crystal; space group; theory; conventional cell volume (Z = 2) [Å³]; volume per atom [Å³]
Cd₃FeY₁₀; #194; r2SCAN; 790.2; 28.22